Computed values

With DFT-r2SCAN, we obtain for a Ni2PtCo(1 0 0) slab (I-4m2) (3.6 Å thick layer) a work function of 4.98 eV. With DFT-r2SCAN, we obtain for an Al6MoTi(1 1 0) slab (P4/mmm) a work function of 4.12 eV. Calculations on an ordered Mg1.5Zn0.5In(1 0 3) slab (P4/mmm) (outermost layer Mg, subsurface In) with DFT-r2SCAN yield a work function of 3.84 eV. With DFT-r2SCAN, we obtain for a titanium tin carbide MAX phase(10-10) slab a work function of 3.94 eV. When Cr2N (P-31m) is measured, the work function is 3.45 eV (film, ion-plasma coating, glow-discharge cleaned, contact potential difference). Calculations on a dichromium nitride(11-21) slab (P-31m) (outermost layer a half-occupied layer of N, subsurface 3 Cr) with DFT-r2SCAN yield a work function of 4.53 eV. With DFT-r2SCAN, we obtain for the (112) surface of Ir2ReO6 (P42/mnm) a work function of 6.13 eV. With DFT-r2SCAN, we obtain for the (210) surface of Zr2Co2In (P4/mbm) a work function of 3.62 eV. Calculations on the (102) surface of TlCu4S3 (P4/mmm) with DFT-r2SCAN yield a work function of 4.90 eV. Calculations on a Bi3Co(0 1 1) slab (P21/c) (outermost layer Bi, subsurface Bi and Bi) with r2SCAN+rVV10 yield a work function of 3.97 eV. With DFT-r2SCAN, we obtain for an Al5Co6Fe(1 3 1) slab (Cmmm) a work function of 4.36 eV. With DFT-r2SCAN, we obtain for a V2AlO4(1 1 0) slab (I41/amd) (outermost layer Al, subsurface V2O4) a work function of 4.63 eV. Calculations on a Ti3PbN2(10-12) slab (P63/mmc) with DFT-r2SCAN yield a work function of 3.42 eV.